DFT results

Compound  Functional  Work of separation [J/m²]  Shortest distance across [Å]  Contact potential [eV]
orthorhombic Cu3Ge(001) deposited on tetragonal BaNb4O6(100)  r2SCAN+rVV10  2.27  2.14  1.41